Within r2SCAN, La_{Zr} in ZrO2 glass (site-averaged) (remark: the same calculation in HSE06 failed its lab check; a learned potential made the glass) is found to have a (−1/0) acceptor level above the valence band of 0.36 eV.
Within HSE06, Li_{Zn} in Ca3Zn3Te2O12 garnet (remark: further charges may be stable) is found to have a (0/+1) donor level above the valence band of 0.51 eV, a (0/+1) donor level below the conduction band of 3.72 eV, a (−1/0) acceptor level above the valence band of 0.71 eV and a (−1/0) acceptor level below the conduction band of 3.52 eV.
V_{S} in Hf2N2S in P-3m1, No. 164 was studied in DD-RSH-CAM (remark: further charges may be stable), where its (+1/+2) double donor level above the valence band equals 1.35 eV, its (+1/+2) double donor level below the conduction band equals 0.54 eV, its (0/+1) donor level above the valence band equals 1.67 eV and its (0/+1) donor level below the conduction band equals 0.22 eV.
S_{O} in magnesium monoxide in Fm-3m, No. 225 was studied in DD-RSH-CAM (remark: further charges may be stable), where its (0/+4) transition level above the valence band equals 1.96 eV and its (0/+4) transition level below the conduction band equals 6.61 eV.